{"formula": "ordered In0.25Ga0.75Te", "sg": "P3m1", "xc": "PET-OMAD-S+D3(BJ) (machine-learned potential)", "unit-cell volume [Å³]": 231.9, "number of atoms in the cell": 8, "volume per atom [Å³]": 28.98}
{"formula": "Pd8In", "sg": "I4/mmm", "xc": "HISS", "unit-cell volume [Å³]": 275.9, "number of atoms in the cell": 18, "volume per atom [Å³]": 15.33}
{"formula": "SrGeB2O6", "sg": "P1", "xc": "DFT (r2SCAN)", "unit-cell volume (Z = 1) [Å³]": 106.3}
{"formula": "PdPtIn2", "sg": "P4/mmm", "xc": "rVV10", "unit-cell volume [Å³]": 74.87, "number of atoms in the cell": 4, "volume per atom [Å³]": 18.72}